{"formula": "In0.4375Al0.5625As0.5P0.5/InP on In0.375Ga0.625As(001)", "xc": "HSE06 + spin-orbit coupling", "valence band offset (In0.4375Al0.5625As0.5P0.5 relative to InP) [eV]": -0.053, "computed energy gap of In0.4375Al0.5625As0.5P0.5 [eV]": 1.868, "computed energy gap of InP [eV]": 1.403}
{"formula": "AgBaCd2F8", "sg": "P-1", "xc": "r2SCAN shifted to the HSE06 gap", "refractive index in the long-wavelength limit": 1.61, "high-frequency dielectric constant": 2.60, "optical constant n at 589 nm": 1.64, "birefringence in the long-wavelength limit": 0.112, "birefringence Δn at 589 nm": 0.153, "Abbe number": 19}
{"formula": "AgPdSe4Sn", "sg": "Imma", "xc": "r2SCAN", "average Ag Bader charge [e]": 0.32, "average Pd Bader charge [e]": 0.33, "average Sn Bader charge [e]": 1.34, "average Se Bader charge [e]": -0.50}
{"formula": "AcSn3", "sg": "Pm-3m", "case": "(111) surface plane", "xc": "r2SCAN", "surface energy σ [J/m²]": 0.5}
{"formula": "STe2Zn3", "sg": "Cc", "xc": "r2SCAN+rVV10", "ρ [g/cm^3]": 5.37, "energy relative to competing phases [meV atom⁻¹]": 34, "atomization energy per atom [eV/atom]": 2.82}
{"formula": "BaCu2SiSeS3", "sg": "P1", "xc": "r2SCAN", "modulus of elasticity in shear [GPa]": 17.1, "elastic modulus [GPa]": 45.2, "Poisson ratio": 0.32, "ρ [g/cm^3]": 4.23, "K [GPa]": 37.6, "A^U": 1.4}
{"formula": "BaCa2O12Y6", "sg": "P-6", "case": "hole transport", "xc": "HSE06 + spin-orbit coupling", "remark": "The holes are so heavy that they may hop rather than move in bands, which the calculation assumes", "maximum power factor divided by relaxation time at 300 K [×10¹⁰ W/(m K² s)]": 11, "maximum power factor divided by relaxation time at 600 K [×10¹⁰ W/(m K² s)]": 16, "maximum power factor divided by relaxation time at 900 K [×10¹⁰ W/(m K² s)]": 17}
{"formula": "Pd3Te2", "sg": "Cmcm", "xc": "r2SCAN", "plasma energy ħω_p [eV]": 4.8, "rms Fermi velocity [×10⁶ m/s]": 0.58, "DOS at EF summed over both spin channels [per eV per atom]": 0.52, "electron–phonon coupling constant λ": 0.74, "transport electron-phonon coupling constant": 0.76, "median phonon energy weighted by α_tr²F(ω)/ω [meV]": 8.8}